First-principles data

At the GGA-PBEsol level, HfTaNb2N4 [P-6m2] shows a unit cell volume (Z = 1) of 85.22 Å³ and a volume per atom of 10.65 Å³.

According to GGA-PBEsol, Zn4PbS3Se2 [C2/m, no. 12] has a unit cell volume (Z = 2) of 382.3 Å³ and a volume per atom of 19.11 Å³.

According to r²SCAN, La2Lu2Ge2O [I4/mmm] has a unit cell volume (Z = 2) of 327.1 Å³ and a volume per atom of 23.36 Å³.

At the r2SCAN+rVV10 level, AlGaF4 [C2/c, no. 15] shows a unit cell volume of 293.8 Å³ and a number of atoms in the cell of 24.

At the GGA-PBE level, BiPd2 [I4/mmm, no. 139] shows a unit cell volume (Z = 4) of 236.2 Å³.

At the r²SCAN level, bismuth orthoniobate [Cmc2_1, no. 36] shows a unit cell volume (24 atoms) of 333.1 Å³.

At the r²SCAN level, Sc4BiN3 [P6_3/mmc, no. 194] shows a unit cell volume (Z = 2) of 230.6 Å³.

According to HSE06, MgCu3 [Pm-3m, no. 221] has a unit cell volume of 54.05 Å³ and a number of atoms in the cell of 4.

According to HSE06+D3(BJ), C4H6N4O4 [R-3] has a unit cell volume (hexagonal axes) of 3014 Å³ and a number of formula units Z of 18.

At the GGA-PBEsol level, BaRuNiGe2 [I-4m2] shows a unit cell volume of 199.3 Å³ and a number of formula units Z of 2.

According to r²SCAN, CuGe3 [Cmcm] has a unit cell volume (Z = 8) of 608.3 Å³ and a volume per atom of 19.01 Å³.

At the r2SCAN+U level, KBaMnFeVO9P [C2/m, no. 12] shows a unit cell volume (60 atoms) of 924.6 Å³.